First-principles data

| Formula | Symmetry | Theory | Result |
|---|---|---|---|
| AgAl | Pmmn | PET-OMat-S (machine-learned potential) | unit cell volume (4 atoms) 67.11 Å³; volume per atom 16.78 Å³ |
| orthorhombic Cu3 Sr3 Zn1 | Imm2, No. 44 | r2SCAN | volume of the unit cell (14 atoms) 370.6 Å³; volume per atom 26.47 Å³ |
| monoclinic Cd1 Hg1 Te4 Zn2 | Cm, No. 8 | r2SCAN | conventional cell volume 509.6 Å³; number of formula units Z 2; volume per atom 31.85 Å³ |
| tetragonal Al1 Pt2 Si1 Sr1 | I-4m2, No. 119 | HSE06 | volume of the conventional unit cell (Z = 2) 193.4 Å³ |
| stannite Cu2HgGeS4 | - | HSE06 | unit cell volume (Z = 2) 322.9 Å³; volume per atom 20.18 Å³ |
| rock-salt PbTe | Fm-3m | PBEsol | volume of the conventional unit cell (Z = 4) 278.6 Å³ |
| tetragonal Al4 La3 Y1 | P4/mmm, No. 123 | r2SCAN | cell volume V (Z = 1) 212.8 Å³ |
| tetragonal yttrium oxide chloride | P4/nmm, No. 129 | PBE | volume of the unit cell (Z = 2) 103.2 Å³ |